Simulation summary

r²SCAN gives Au1 La1 Ni4 in F4̄3m a hull distance of 114 meV atom⁻¹, a cohesive energy (E_coh) of 4.55 eV per atom, a density of states at the Fermi level of 0.78 per eV per atom, a Sommerfeld constant without mass enhancement of 11.04 mJ/(mol K²), a ρ of 10.64 g/cm³ and a formation energy E_f calculated with spin–orbit coupling (SOC) of -0.228 eV per atom.
r²SCAN gives PdBi (Pd → Pt substitution at 2 of 10 Pd sites) a relative formation volume of -12.4 %, an enthalpy of formation of -0.301 eV/atom and an energy relative to competing phases of -0.00054 eV/atom.
PBEsol+DMFT gives Rh2 Sn2 Sr1 in I4/mmm an electronic specific heat coefficient of 4.615 mJ/(mol K²).
r²SCAN predicts that Ca1 Ga1 Mg1 Pt1 in Amm2 has a hull distance of 24 meV atom⁻¹, a cohesive energy (E_coh) of 3.86 eV per atom, a density of states at the Fermi level of 0.38 per eV per atom, a Sommerfeld constant without mass enhancement of 3.56 mJ/(mol K²), a ρ of 6.60 g/cm³ and a formation energy E_f calculated with spin–orbit coupling (SOC) of -0.764 eV per atom.